r²SCAN+rVV10 with HSE06 band edges run on Ga2TeSe2 (#109), point defect Te(Ga) (remark: further charges may be stable; From another starting structure this defect rearranged the whole cell, so a lower form exists, its energies are upper limits, and its levels may be wrong) finished: unpaired electrons (charge +1) = 0.00, unpaired electrons (charge 0) = 1, unpaired electrons (charge -1) = 0.00, unpaired electrons (charge -3) = 0.00
PBEsol + SOC run on ε-Ag3Sn (Pmmn) finished: plasma energy = 6.5 eV, root mean square Fermi speed = 1.05 ×10⁶ m/s, states of both spins at Fermi level = 0.26 per eV per atom, electron phonon coupling lambda = 0.31, transport electron phonon coupling = 0.32, phonon energy below which half of the transport coupling lies = 9.5 meV